{"compound": "cadmium gallate spinel", "method": "r2SCANh", "net moment per formula unit [μB]": 0.00}
{"compound": "Ba3FeRuO7", "space_group": "I4mm, tetragonal", "method": "r2SCAN meta-GGA", "total spin moment per formula unit [μB]": 0.00}
{"compound": "Sr7ClF13", "space_group": "P3", "method": "r2SCAN meta-GGA", "net moment per formula unit [μB]": 0.00}
{"compound": "Pt3Fe2Ni5", "space_group": "P4/mmm, tetragonal", "method": "GGA-PBE", "remark": "another spin order may be lower", "net magnetic moment [μB/formula unit]": 9.43}
{"compound": "YTiP", "space_group": "P4/nmm, tetragonal", "method": "r2SCAN+rVV10", "magnetic moment [μB per formula unit]": 0.53}
{"compound": "Ca3Rh", "space_group": "C2/m, monoclinic", "method": "vdW-DF-cx", "net moment [μB/formula unit]": 0.00}
{"compound": "C6H12CuN6O10", "space_group": "P-1, triclinic", "method": "r2SCAN+U+rVV10", "magnetic moment [μB/formula unit]": 1.00}
{"compound": "BiInS2", "space_group": "Cmcm, orthorhombic", "method": "r2SCAN+rVV10", "magnetic moment [μB per formula unit]": 0.00}
{"compound": "PbCeCuS4", "space_group": "P21/m, monoclinic", "method": "r2SCAN meta-GGA", "total spin moment per formula unit [μB]": 0.00}
{"compound": "TiNi15Cu14H16", "space_group": "P4", "method": "r2SCAN meta-GGA", "magnetic moment [μB/formula unit]": 0.00}
{"compound": "FeV2O4", "space_group": "Fd-3m", "method": "r2SCAN+U", "total magnetic moment per formula unit [μB]": 0.00}
{"compound": "Cu3Al4Si4", "space_group": "Ibam, orthorhombic", "method": "GGA-PBEsol", "magnetic moment per formula unit [μB]": 0.00}
{"compound": "CdGaSbTe", "space_group": "R3m, rhombohedral", "method": "HSE06 hybrid DFT", "total magnetic moment [μB/formula unit]": 0.00}
{"compound": "FeRhPdZn", "space_group": "F-43m, cubic", "method": "r2SCAN meta-GGA", "magnetic moment [μB per formula unit]": 4.14}
{"compound": "Nb6HI11", "space_group": "Pccn, orthorhombic", "method": "r2SCAN+rVV10", "magnetic moment [μB/formula unit]": 0.00}
{"compound": "Ir2O3 (iridium(III) oxide)", "space_group": "Pn-3m, cubic", "method": "r2SCAN meta-GGA", "magnetic moment [μB/formula unit]": 0.00}
{"compound": "SrAgNbO4", "space_group": "P-6c2, hexagonal", "method": "r2SCAN meta-GGA", "magnetic moment [μB per formula unit]": 0.00}
{"compound": "Ge4Te3S", "space_group": "R3m, rhombohedral", "method": "HSE06 hybrid DFT", "magnetic moment [μB per formula unit]": 0.00}
{"compound": "Li5Ni3Mn2O10", "space_group": "P-1, triclinic", "method": "r2SCAN+U", "total magnetic moment [μB/formula unit]": 0.00}
{"compound": "Ca2ZnOsO6", "space_group": "P21/c, monoclinic", "method": "r2SCAN meta-GGA", "magnetic moment [μB per formula unit]": 2.0}
{"compound": "Ni12GaSn3", "space_group": "P4/mmm", "method": "r2SCAN meta-GGA", "total magnetization [μB per formula unit]": 1.41}
{"compound": "Pt2CdBi", "space_group": "P-6m2, hexagonal", "method": "r2SCAN meta-GGA", "total magnetic moment [μB/formula unit]": 0.00}
{"compound": "KLi2Rh", "space_group": "Fm-3m, cubic", "method": "r2SCANh", "magnetic moment per formula unit [μB]": 0.00}
{"compound": "MnSi2 (manganese disilicide)", "space_group": "I4/mmm, tetragonal", "method": "HISS", "remark": "other calculations of this phase find no net moment", "net magnetic moment [μB per formula unit]": 1.00}
{"compound": "kutnahorite (CaMnC2O6)", "method": "B3LYP", "remark": "other calculations of this phase find no net moment", "magnetic moment [μB per formula unit]": 5.0}
{"compound": "TbYNi4", "space_group": "F-43m", "method": "GGA-PBEsol", "remark": "another spin order may be lower", "net moment [μB/formula unit]": 6.00}
{"compound": "VSbO4 (vanadium antimonate)", "space_group": "Pnna, orthorhombic", "method": "r2SCAN meta-GGA", "magnetic moment [μB per formula unit]": 0.00}
{"compound": "K2PtI6 (potassium hexaiodoplatinate)", "space_group": "Fm-3m, cubic", "method": "r2SCAN meta-GGA", "total magnetic moment [μB per formula unit]": 0.00}
{"compound": "Sr2CrF6", "space_group": "Cmce, orthorhombic", "method": "HSE06 hybrid DFT", "remark": "another spin order may be lower", "magnetic moment per formula unit [μB]": 4.00}
{"compound": "GdMnAl4", "space_group": "Pmma, orthorhombic", "method": "r2SCAN meta-GGA", "net moment [μB/formula unit]": 5.31}
{"compound": "MnFe2Al", "space_group": "I4/mmm, tetragonal", "method": "GGA-PBEsol", "total spin moment [μB/formula unit]": 0.00}
{"compound": "Mn2Ge", "space_group": "P63/mmc, hexagonal", "method": "HISS", "remark": "other calculations of this phase find no net moment", "magnetic moment [μB/formula unit]": 6.81}